At the HSE06+D3 level, Ba₃Bi₂TeO₉ (No. 165) shows a formation energy per atom of -2.05 eV atom⁻¹.